Calculated properties

Co5GaMoRh in Pmmm by PBEsol+SOC (remark: doubtful: it includes the strain energy of another functional's geometry) → energy of mixing from MoRh6Ga and MoCo6Ga in the P4/mmm structure 40.60 meV/atom